DFT results

Crystal  Symmetry  Case  Method  Result
AlB2-type ScB₂  -  applied [11-20]–[1-100] shear of +1.5%  PET-OMat-S (machine-learned potential)  energy relative to the unstrained cell 1.635 meV/atom; shear stress 3.441 GPa
Hf₂Os₂Ir₄B  Imm2, orthorhombic  -  r²SCAN  density 19.35 g/cm³; energy above competing phases 25 meV/atom; cohesive energy 7.80 eV/atom; states at Fermi level 0.33 per eV per atom
Mn₄Cu₃As₄  I-42m, tetragonal  -  r²SCAN  formation energy -0.30 eV per atom
Na2CdH4  Fddd  -  r²SCAN  net magnetic moment 0.00 μB per atom